Task: estimate the r2SCAN meta-GGA result for tetragonal Pt6BaSb4 in I-42m, No. 121.
Answer: density of electronic states at ε_F 0.41 per eV per atom

Task: estimate the r2SCAN meta-GGA result for tetragonal Sn4Ni15Nb in P4/mmm, No. 123.
Answer: density of electronic states at ε_F 0.20 per eV per atom

Q: What does r2SCAN meta-GGA give for LaFeNi2 in R-3m?
A: The density of electronic states at ε_F is 0.70 per eV per atom.

Task: estimate the r2SCAN meta-GGA result for Mn2Pt9As in P4/mmm.
Answer: density of electronic states at ε_F 0.66 per eV per atom

Task: estimate the r2SCAN meta-GGA result for monoclinic Al2Zn4La3 in C2/m, No. 12.
Answer: density of electronic states at ε_F 0.56 per eV per atom

Task: estimate the r2SCAN meta-GGA result for tetragonal Sn7Ir5 in I4mm, No. 107.
Answer: density of electronic states at ε_F 0.35 per eV per atom

Q: What does r2SCAN+rVV10 give for tetragonal Pb2AgCsCl7 in I-4m2, No. 119?
A: The density of electronic states at ε_F is 0.30 per eV per atom.

Task: estimate the r2SCAN meta-GGA result for orthorhombic Al2Sc5Te2 in Cmce, No. 64.
Answer: density of electronic states at ε_F 0.85 per eV per atom

Task: estimate the r2SCAN meta-GGA result for hexagonal Hg3Ho in P6_3/mmc, No. 194.
Answer: density of electronic states at ε_F 0.44 per eV per atom

Q: What does r2SCAN meta-GGA give for hexagonal Co4LaCaSi2 in P-6m2, No. 187?
A: The density of electronic states at ε_F is 0.59 per eV per atom.

Task: estimate the r2SCAN meta-GGA result for TaW2 in I4/mmm.
Answer: density of electronic states at ε_F 0.38 per eV per atom

Q: What does r2SCAN meta-GGA give for orthorhombic Al2Pd in Pnma, No. 62?
A: The density of electronic states at ε_F is 0.23 per eV per atom.

Q: What does r2SCAN meta-GGA give for monoclinic In3Pd2Sr4 in C2/m, No. 12?
A: The density of electronic states at ε_F is 0.45 per eV per atom.

Q: What does r2SCAN meta-GGA give for BaNi3Cu2 in P6/mmm?
A: The density of electronic states at ε_F is 0.74 per eV per atom.

Q: What does r2SCAN meta-GGA give for hexagonal Sn3YLa5 in P6_3/mcm, No. 193?
A: The density of electronic states at ε_F is 0.67 per eV per atom.

Task: estimate the r2SCAN meta-GGA result for Ca2Pt5Au5 in Pmmm.
Answer: density of electronic states at ε_F 0.38 per eV per atom

Task: estimate the r2SCAN+rVV10 result for rhombohedral Ni2Ac2Br in R-3m, No. 166.
Answer: density of electronic states at ε_F 0.76 per eV per atom

Task: estimate the r2SCAN meta-GGA result for beta-AlNi.
Answer: density of electronic states at ε_F 0.40 per eV per atom

Q: What does r2SCAN+rVV10 give for tetragonal SnLa4As2 in I-42d, No. 122?
A: The density of electronic states at ε_F is 0.90 per eV per atom.

Task: estimate the r2SCAN meta-GGA result for monoclinic Zr2HfNp3N6 in C2/m, No. 12.
Answer: density of electronic states at ε_F 0.43 per eV per atom

Task: estimate the r2SCAN meta-GGA result for LaRhPt2 in R-3m.
Answer: density of electronic states at ε_F 0.66 per eV per atom

Q: What does r2SCAN meta-GGA give for orthorhombic Ga3In2 in Fdd2, No. 43?
A: The density of electronic states at ε_F is 0.38 per eV per atom.

Task: estimate the r2SCAN meta-GGA result for tetragonal RhCrNb6 in I4/mmm, No. 139.
Answer: density of electronic states at ε_F 0.69 per eV per atom

Q: What does r2SCAN meta-GGA give for monoclinic Cu6PtPd3 in P2_1/m, No. 11?
A: The density of electronic states at ε_F is 0.24 per eV per atom.

Task: estimate the r2SCAN meta-GGA result for monoclinic BiIrMg4 in C2/c, No. 15.
Answer: density of electronic states at ε_F 0.38 per eV per atom

Q: What does r2SCAN+rVV10 give for KNiAs in C2/m?
A: The density of electronic states at ε_F is 0.54 per eV per atom.

Q: What does r2SCAN meta-GGA give for orthorhombic Ga9Sr5 in Cmcm, No. 63?
A: The density of electronic states at ε_F is 0.23 per eV per atom.

Task: estimate the r2SCAN+U result for monoclinic Ta2TiSr3O9 in C2/m, No. 12.
Answer: density of electronic states at ε_F 0.14 per eV per atom

Task: estimate the r2SCAN meta-GGA result for Zr12In3Al in P4/mmm.
Answer: density of electronic states at ε_F 0.70 per eV per atom

Task: estimate the r2SCAN meta-GGA result for hexagonal Ga3IrNi2Hf3 in P-62m, No. 189.
Answer: density of electronic states at ε_F 0.47 per eV per atom

Q: What does r2SCAN meta-GGA give for monoclinic Pt2SrSb2 in C2/m, No. 12?
A: The density of electronic states at ε_F is 0.40 per eV per atom.

Task: estimate the r2SCAN meta-GGA result for Ti3TaPd in C2/m.
Answer: density of electronic states at ε_F 0.81 per eV per atom